tetragonal CaCuTeF (P4/nmm) / r2SCAN meta-GGA / constant-volume heat capacity at 50 K: 34.8 J/(mol K) / constant-volume heat capacity at 100 K: 66.4 J/(mol K) / constant-volume heat capacity at 200 K: 88.4 J/(mol K) / constant-volume heat capacity at 298 K: 94.4 J/(mol K) / constant-volume heat capacity at 600 K: 98.4 J/(mol K) / constant-volume heat capacity at 1000 K: 99.2 J/(mol K)
monoclinic lithium scandium diphosphate (LiScP2O7) (P2_1) / r2SCAN meta-GGA / constant-volume heat capacity at 50 K: 21 J/(mol K) / constant-volume heat capacity at 100 K: 64 J/(mol K) / constant-volume heat capacity at 200 K: 133 J/(mol K) / constant-volume heat capacity at 298 K: 176 J/(mol K) / constant-volume heat capacity at 600 K: 235 J/(mol K) / constant-volume heat capacity at 1000 K: 258 J/(mol K)
monoclinic Rb2TeSe4 (C2/m) / r2SCAN+rVV10 / constant-volume heat capacity at 50 K: 96.6 J/(mol K) / constant-volume heat capacity at 100 K: 142.8 J/(mol K) / constant-volume heat capacity at 200 K: 164.5 J/(mol K) / constant-volume heat capacity at 298 K: 170.1 J/(mol K) / constant-volume heat capacity at 600 K: 173.6 J/(mol K) / constant-volume heat capacity at 1000 K: 174.3 J/(mol K)
orthorhombic calcium metatantalate (CaTa2O6) / r2SCAN meta-GGA / constant-volume heat capacity at 50 K: 23.4 J/(mol K) / constant-volume heat capacity at 100 K: 68.4 J/(mol K) / constant-volume heat capacity at 200 K: 135.0 J/(mol K) / constant-volume heat capacity at 298 K: 170.1 J/(mol K) / constant-volume heat capacity at 600 K: 207.0 J/(mol K) / constant-volume heat capacity at 1000 K: 217.8 J/(mol K)
YZnSn2 (P4/nmm) / r2SCAN meta-GGA / constant-volume heat capacity at 50 K: 46.8 J/(mol K) / constant-volume heat capacity at 100 K: 79.2 J/(mol K) / constant-volume heat capacity at 200 K: 94.0 J/(mol K) / constant-volume heat capacity at 298 K: 97.2 J/(mol K) / constant-volume heat capacity at 600 K: 99.2 J/(mol K) / constant-volume heat capacity at 1000 K: 99.6 J/(mol K)
cubic Na6CaI8 (sodium calcium iodide) (Fm-3m) / r2SCAN+rVV10 / constant-volume heat capacity at 50 K: 210 J/(mol K) / constant-volume heat capacity at 100 K: 312 J/(mol K) / constant-volume heat capacity at 200 K: 356 J/(mol K) / constant-volume heat capacity at 298 K: 366 J/(mol K) / constant-volume heat capacity at 600 K: 372 J/(mol K) / constant-volume heat capacity at 1000 K: 374 J/(mol K)
monoclinic CuMnO2 (copper manganese oxide) (C2/m) / r2SCAN+U / constant-volume heat capacity at 50 K: 15.6 J/(mol K) / constant-volume heat capacity at 100 K: 34.8 J/(mol K) / constant-volume heat capacity at 200 K: 62.4 J/(mol K) / constant-volume heat capacity at 298 K: 77.6 J/(mol K) / constant-volume heat capacity at 600 K: 92.8 J/(mol K) / constant-volume heat capacity at 1000 K: 97.2 J/(mol K)
monoclinic BaAu2GeSe2S2 (C2) / r2SCAN+rVV10 / constant-volume heat capacity at 50 K: 86.4 J/(mol K) / constant-volume heat capacity at 100 K: 135.2 J/(mol K) / constant-volume heat capacity at 200 K: 175.2 J/(mol K) / constant-volume heat capacity at 298 K: 187.2 J/(mol K) / constant-volume heat capacity at 600 K: 196.0 J/(mol K) / constant-volume heat capacity at 1000 K: 198.4 J/(mol K)
KNa2GaO3 (Pnma) / r2SCAN meta-GGA / constant-volume heat capacity at 50 K: 30.8 J/(mol K) / constant-volume heat capacity at 100 K: 78.4 J/(mol K) / constant-volume heat capacity at 200 K: 127.4 J/(mol K) / constant-volume heat capacity at 298 K: 147.7 J/(mol K) / constant-volume heat capacity at 600 K: 166.6 J/(mol K) / constant-volume heat capacity at 1000 K: 171.5 J/(mol K)
Mo2C (Pbcn) / r2SCAN meta-GGA / constant-volume heat capacity at 50 K: 9.6 J/(mol K) / constant-volume heat capacity at 100 K: 29.7 J/(mol K) / constant-volume heat capacity at 200 K: 48.6 J/(mol K) / constant-volume heat capacity at 298 K: 58.8 J/(mol K) / constant-volume heat capacity at 600 K: 69.6 J/(mol K) / constant-volume heat capacity at 1000 K: 72.9 J/(mol K); vs experiment: Mo2C (phase not stated): heat capacity 14.1 cal/(mol K) (298 K)
triclinic RuP3O9 (P-1) / r2SCAN meta-GGA / constant-volume heat capacity at 50 K: 26 J/(mol K) / constant-volume heat capacity at 100 K: 73 J/(mol K) / constant-volume heat capacity at 200 K: 147 J/(mol K) / constant-volume heat capacity at 298 K: 198 J/(mol K) / constant-volume heat capacity at 600 K: 273 J/(mol K) / constant-volume heat capacity at 1000 K: 303 J/(mol K)
BaAu2(SO4)4 (C2/m) / r2SCAN meta-GGA / constant-volume heat capacity at 50 K: 97 J/(mol K) / constant-volume heat capacity at 100 K: 182 J/(mol K) / constant-volume heat capacity at 200 K: 294 J/(mol K) / constant-volume heat capacity at 298 K: 373 J/(mol K) / constant-volume heat capacity at 600 K: 490 J/(mol K) / constant-volume heat capacity at 1000 K: 538 J/(mol K)